CdBi$_2$O$_2$Se$_2$ (space group P-4m2) (temperature: 900, bands: hse06, carriers: electrons, doping: 19) was studied in AMSET without the carriers' screening of phonons (r²SCAN's bands fitted to HSE06's, with spin-orbit coupling), where its electron mobility at 900 K (AMSET) equals 18 cm² V⁻¹ s⁻¹, its μ$_e$ (AMSET, 900 K, second-best axis) equals 19 cm² V⁻¹ s⁻¹, its ratio of POP to total scattering rate for electrons in the pristine crystal at T = 900 K equals 97 %, its electron POP scattering rate at 900 K (undoped crystal) equals 317.6 per ps, its electron mobility at n = 10¹⁹ cm⁻³ and 900 K (AMSET) equals 17 cm² V⁻¹ s⁻¹ and its n-type electrical conductivity from AMSET at a carrier density of 10¹⁹ cm⁻³ and T = 900 K equals 28 S/cm.